crystal, functional, valence offset (film less substrate) [eV], conduction offset (film less substrate) [eV]
cubic InAs (100)/tetragonal HgI2 (001) interface, r2SCAN+rVV10 with HSE06 band edges, 1.76, 0.28
tetragonal MgSiAs2 (110)/orthorhombic ZrGeTe4 (010) interface, r2SCAN+rVV10 with HSE06 band edges, -0.948, 0.170